Simulation summary

| crystal | space group | functional | remark | magnetic moment [μB per formula unit] |
|---|---|---|---|---|
| LiSbSr | Pnma, orthorhombic | DFT-r2SCAN | - | 0.00 |
| Fe8MnNb3 | R3m, rhombohedral | DFT-r2SCAN | - | 20.17 |
| CeGa2Ni2 | I4/mmm, tetragonal | WC | doubtful; another spin order may be lower | 0.53 |
| N2OSrW | Pc, monoclinic | r2SCANh | - | 0.00 |
| Br5Cs2Mo | P4/mmm, tetragonal | DFT-PBEsol | not the ground state | 3.00 |
| Zr2VCrGe2 | Immm | DFT-PBEsol | - | 0.18 |
| CaFe2O4Sr | I4/mmm, tetragonal | r2SCAN+U+rVV10 | - | 0.00 |
| C2SeY2 | C2/m, monoclinic | r2SCAN+rVV10 | - | 0.00 |